Calculated properties

hybrid DFT (HSE06) predicts that C on Al's site next to Ti on Al's site in α-Al2O3 (space group R-3c) (remark: C_Al–Ti_Al(-3) has rearranged away from the named sites; the host may rearrange around C_Al(-3)) has a pair binding energy (energy released on pairing) for (C(Al)-Ti(Al))^-3 from C(Al)^-3 + Ti(Al)^0 of 1.46 eV.